vanadium thallium fluoride (VTl₂F₄) in #139 by PBEsol -> unit-cell volume (Z = 2) 234.2 Å³, volume per atom 16.73 Å³
niobium gallium silicide (Nb₅GaSi₂) in #140 by r²SCAN -> unit-cell volume 521.3 Å³, number of formula units Z 4
silver zinc fluoride (Ag₂ZnF₄) in #139 by HSE06 -> unit-cell volume (Z = 2) 200.5 Å³
orthorhombic CaTiO₃ by PBEsol -> unit-cell volume (20 atoms) 220.3 Å³
CaPb2O5 in C2/c by PET-OMat-S+D3(BJ) (machine-learned potential) -> unit-cell volume (Z = 4) 499.6 Å³, volume per atom 15.61 Å³
intermetallic Sc₂PtAu₆ in #12 by r²SCAN -> unit-cell volume (18 atoms) 317.9 Å³
intermetallic MoIrNiZn in #119 by PBEsol -> unit-cell volume (Z = 2) 105.3 Å³
EuCd2P2 in P-3m1 by PBE0 -> unit-cell volume 117.4 Å³, number of formula units Z 1